Within r2SCAN+rVV10, SiN:H glass (45 at.% Si, 27 at.% N and 28 at.% H, mass density 1.981 g cm⁻³) (remark: a learned potential made the glass) is found to have a scalar pressure P of -1.6 GPa.
Within r2SCAN+rVV10, BN:H glass (46 at.% B, 16 at.% N and 38 at.% H, mass density 1.966 g cm⁻³) (remark: a learned potential made the glass) is found to have a scalar pressure P of 8.6 GPa.